r2SCAN meta-GGA predicts that the (710) surface of Ni2Pd3 (I4/mmm) has a work function of 4.71 eV.